Computed values

LiBaP (P-6m2, #187) by DFT (r2SCAN) => n-type PF_max (best axis, 600 K, τ = 10 fs) 80.0 μW/(cm K²), best-axis power factor S²σ at optimal hole doping at 600 K for a relaxation time of 10 fs 36.0 μW/(cm K²), conductivity effective mass at an electron concentration of 10²⁰ cm⁻³ and 600 K 0.46 m_e, conductivity effective mass at a hole concentration of 10²⁰ cm⁻³ and 600 K 0.49 m_e, n-type Fermi surface complexity factor N_v*K* at 10²⁰ cm⁻³ and 600 K 2.3